Computed values

[DFT-r2SCAN] NiPtPdCu (F-43m): volume of the conventional unit cell (16 atoms) = 211.4 Å³